Calculated properties

Compound & Space group & Theory & Result \\
\hline
MoCr2Pt8 & C2/m & DFT (r2SCAN) & E_form -0.31 eV atom⁻¹ \\
PdPt14Ge & Cmmm & DFT (r2SCAN) & principal EFG component Vzz at the Pd site 4.89 ×10²¹ V/m²; quadrupole asymmetry parameter for palladium 0.31; magnitude of the Pd quadrupole coupling constant 78.1 MHz; frequency of the uppermost Pd NQR line 23.0 MHz; principal EFG component Vzz at the Ge site 4.22 ×10²¹ V/m²; quadrupole asymmetry parameter for germanium 0.09 \\